Compound	Method	Remark	Static relative permittivity ε$_{r}$
amorphous Sb$_{6}$Se$_{94}$ (at.%)	r²SCAN	a learned potential made the glass	11.151
amorphous (Ta$_{2}$O$_{5}$)$_{0.089}$(ZrO$_{2}$)$_{0.168}$(La$_{2}$O$_{3}$)$_{0.028}$(TeO$_{2}$)$_{0.715}$	r²SCAN	a learned potential made the glass	20.377
amorphous (HfO$_{2}$)$_{0.655}$(Al$_{2}$O$_{3}$)$_{0.212}$(MgO)$_{0.133}$	r²SCAN	a learned potential made the glass	13.937
amorphous (Al$_{2}$O$_{3}$)$_{0.291}$(In$_{2}$O$_{3}$)$_{0.283}$(ZnO)$_{0.425}$	r²SCAN	a learned potential made the glass	12.189
amorphous Zn46In31Zr23 oxide	r²SCAN	a learned potential made the glass	16.7
amorphous Al$_{0.72}$Si$_{0.28}$O$_{0.82}$N$_{0.547}$	r²SCAN	a learned potential made the glass	8.324
amorphous Ge31Se52Te17	r²SCAN	a learned potential made the glass	10.859
amorphous Si$_{0.92}$B$_{0.08}$O$_{0.121}$N$_{1.226}$	r²SCAN	a learned potential made the glass	7.909